Q: What does r²SCAN give for Au2Sn3 in P63/mmc?
A: The formation energy relative to the convex hull is 32 meV/atom, the cohesive energy per atom is 3.41 eV per atom, the density of states at the Fermi level is 0.39 per eV per atom, the unrenormalized Sommerfeld coefficient γ0 is 4.65 mJ/(mol K²), the volumetric mass density is 10.24 g cm⁻³ and the ΔEf with SOC is -0.091 eV per atom.